* orthorhombic Pd<sub>3</sub>PtAg<sub>4</sub> intermetallic (Immm, no. 71): r²SCAN 400–700 nm absorption cross section per volume of a sphere in water in the small-particle limit 22 μm²/μm³, 700–1350 nm absorption cross section per volume of a sphere in water in the small-particle limit 4.8 μm²/μm³
* Sr2CuGeSi2 (Fmmm): r²SCAN 400–700 nm absorption cross section per volume of a sphere in water in the small-particle limit 11 μm²/μm³, 700–1350 nm absorption cross section per volume of a sphere in water in the small-particle limit 5.4 μm²/μm³
* monoclinic zirconium rhodium silicide (ZrRhSi) (P2<sub>1</sub>/m, no. 11): r²SCAN 400–700 nm absorption cross section per volume of a sphere in water in the small-particle limit 12 μm²/μm³, 700–1350 nm absorption cross section per volume of a sphere in water in the small-particle limit 4.6 μm²/μm³
* tetragonal HfTi<sub>2</sub>Ni intermetallic (P4/mmm, no. 123): r²SCAN 400–700 nm absorption cross section per volume of a sphere in water in the small-particle limit 15 μm²/μm³, 700–1350 nm absorption cross section per volume of a sphere in water in the small-particle limit 4.3 μm²/μm³